Calculated properties

r²SCAN predicts that TiIn3 [#139] has a volume of the conventional unit cell of 168.1 Å³, a number of atoms in the cell of 8 and a volume per atom of 21.01 Å³.
PET-OMat-S (machine-learned potential) predicts that Ca3Cu2FeO6 [#123] has a volume of the conventional unit cell of 147.0 Å³ and a number of formula units Z of 1.
PET-OMat-S (machine-learned potential) gives Fe4Co5Pt [Cmmm] a volume of the conventional unit cell of 239.9 Å³, a number of formula units Z of 2 and a volume per atom of 12.00 Å³.
GGA-PBE gives Ag2InGaTe4 [Fmm2] a volume of the conventional unit cell of 1066 Å³ and a number of formula units Z of 4.